Simulation summary

Compound & Symmetry & System & Theory & Remark & Defect formation energy of the +2 charge state for E$_{F}$ at the valence band edge [eV] & Defect formation energy of the +1 charge state for E$_{F}$ at the valence band edge [eV] & Defect formation energy of the 0 charge state for E$_{F}$ at the valence band edge [eV] \\
\hline
Te2Se & P63mc & Se vacancy, in the growth that favours it most & r²SCAN+rVV10 with HSE06 band edges & further charges may be stable & -0.26 & 0.36 & 0.93 \\